[r²SCAN0] Cd2MnZnTe4 in Cm (remark: another spin order may be lower): net moment per formula unit = 5.00 μB
[r²SCAN+rVV10] SnRhCoSc in Pmmm (remark: another spin order may be lower): net moment per formula unit = 0.92 μB